Compound, Symmetry, Method, Result
Li2CdCl4, Fd-3m, PBE, unit-cell volume 1248 Å³; number of formula units Z 8; volume per atom 22.28 Å³
Pt5RhTe12, "C2/m, No. 12", r²SCAN+rVV10, unit-cell volume (36 atoms) 940.3 Å³
VRe, "Pm-3m, No. 221", LAK, unit-cell volume (2 atoms) 28.41 Å³
TaNbRu2Ni4, "Pmm2, No. 25", MACE-MPA-0 (machine-learned potential), unit-cell volume 106.4 Å³; number of formula units Z 1
ZrAl3-type Pd3Tl, -, PET-OMat-S (machine-learned potential), unit-cell volume 271.6 Å³; number of formula units Z 4
Sr5Nb4O15, "P-3c1, No. 165", HSE06, unit-cell volume 636.5 Å³; number of atoms in the cell 48
Bi6NbO8Cl7, "P2_1/m, No. 11", r²SCAN+D4, unit-cell volume 825.9 Å³; number of formula units Z 2
KTl2ScF6, "Fm-3m, No. 225", r²SCAN, unit-cell volume 728.8 Å³; number of formula units Z 4
HfBr4, P2/c, MACE-MPA-0+D3(BJ) (machine-learned potential), unit-cell volume (10 atoms) 319.3 Å³; volume per atom 31.93 Å³
TiZr3SSe7, P3m1, rVV10, unit-cell volume (12 atoms) 297.6 Å³; volume per atom 24.80 Å³
La2GaCu3O6, "C2/m, No. 12", MACE-MPA-0+D3(BJ) (machine-learned potential), unit-cell volume (24 atoms) 369.5 Å³
SrCaHf2O6, "P4/mmm, No. 123", r²SCAN, unit-cell volume 136.5 Å³; number of formula units Z 1